Computed values

cubic CrN | DFT (r2SCAN) (remark: not the ground state; doubtful) | unit cell volume 73.67 Å³ | number of atoms in the cell 8 | volume per atom 9.209 Å³
Na2CaV4O12 in P4/nbm | r2SCAN+U | cell volume 529.7 Å³ | number of formula units Z 2
kesterite Cu2ZnGeS4 in I-4 | PET-MAD-S 1.6 (machine-learned potential) | cell volume (Z = 2) 297.0 Å³
MnFe in Pm-3m | DFT (LDA) | cell volume V 20.65 Å³ | number of formula units Z 1